At the PET-OMat-S (machine-learned potential) level, Ba1 Ni1 O6 Sr1 W1 (F4̄3m) shows a unit cell volume of 532.9 Å³, a number of formula units Z of 4 and a volume per atom of 13.32 Å³.
According to PBEsol, As2 Ba3 Bi1 Na3 (P6̄2m) has a volume of the conventional unit cell (9 atoms) of 280.7 Å³ and a volume per atom of 31.18 Å³.
According to r2SCAN, La1 Mn4 Si4 Y3 (P4mm) has a cell volume V of 240.7 Å³ and a number of atoms in the cell of 12.
According to HSE06, Be1 Cu2 Se4 Sn1 (I4̄) has a conventional cell volume (16 atoms) of 347.7 Å³ and a volume per atom of 21.73 Å³.
At the HSE06 level, La2 O7 Si2 (C2/m) shows a cell volume of 323.1 Å³, a number of atoms in the cell of 22 and a volume per atom of 14.68 Å³.
At the r2SCAN level, Ac1 Mn7 O12 (Im3̄) shows a unit-cell volume (40 atoms) of 421.6 Å³.
At the r2SCAN level, diamond-cubic Ge (Fd-3m) shows a volume of the unit cell (8 atoms) of 183.1 Å³.
According to r²SCAN+D3(BJ), Mg1 Pt3 Ti2 (P4/mmm) has a unit cell volume of 90.54 Å³ and a number of formula units Z of 1.
At the PBEsol level, Mo1 Ru2 Si2 Ti1 (Pmc2₁) shows a unit cell volume of 167.1 Å³, a number of atoms in the cell of 12 and a volume per atom of 13.93 Å³.
According to PBE, Mn1 O3 Ru1 (R3c) has a unit cell volume (hexagonal axes, 30 atoms) of 310.1 Å³.
According to r²SCAN+rVV10, Li4CaSn4Te7 (P3m1) has a cell volume of 456.0 Å³, a number of atoms in the cell of 16 and a volume per atom of 28.50 Å³.
According to GFN1-xTB (tight binding), zinc-blende AlP has a conventional cell volume (Z = 4) of 172.0 Å³.